Simulation summary

| Formula | Symmetry | Functional | L* | CIELAB a* (+ red, − green) | CIELAB b* (+ yellow, − blue) | C* (CIELAB color) |
|---|---|---|---|---|---|---|
| Ag5Au5Ga2 | C2/m | r2SCAN | 90 | -1 | 10 | 10 |